Computed values

HSE predicts that Ga₂Ge₂O₇ (P2₁/c) has a cell volume (Z = 2) of 264.9 Å³.

r²SCAN gives GdYbAg₂ (Fm3̄m) a unit cell volume of 383.8 Å³ and a number of atoms in the cell of 16.

r2SCAN+rVV10 predicts that Os₄Pd₅ (I4/mmm) has a volume of the unit cell (18 atoms) of 258.6 Å³.

vdW-DF-C09 predicts that Ba₂SnPbO₆ (P4/mmm) has a volume of the conventional unit cell (Z = 1) of 153.7 Å³.